Compound & Symmetry & Case & Method & Electronic band gap used (HSE06 hybrid functional, spin-orbit effects included) [eV] \\
\hline
kawazulite (Bi$_2$SeTe$_2$) & - & temperature: 600, bands: hse06, carriers: electrons, doping: 19 & r2SCAN's bands fitted to HSE06's (with spin-orbit coupling) & 0.31 \\
Sb$_2$Zn & P2$_1$/c, monoclinic & temperature: 300, bands: hse06, carriers: holes, doping: 19 & r2SCAN's bands fitted to HSE06's (with spin-orbit coupling) & 0.80 \\